Simulation summary

monoclinic AsTe₂ [C2/m] was studied in HSE12s, where its unit cell volume (12 atoms) equals 345.7 Å³ and its volume per atom equals 28.81 Å³. tetragonal Cu₂GaPSe₄ [I4̄2m] was studied in r2SCAN+rVV10, where its volume of the conventional unit cell equals 354.9 Å³, its number of atoms in the cell equals 16 and its volume per atom equals 22.18 Å³. Ba2TiVS6 [P-3m1] was studied in PBEsol, where its cell volume V equals 214.8 Å³ and its number of atoms in the cell equals 10. Within r2SCAN+rVV10, TiVO4 [Pmm2] is found to have a unit cell volume (6 atoms) of 65.58 Å³.